First-principles data

Q: What does Meep, on r2SCAN with the gap of HSE06 give for BaLaCuTe₃ (Pnma)?
A: The metalens zone efficiency at 532 nm is 35.4 %.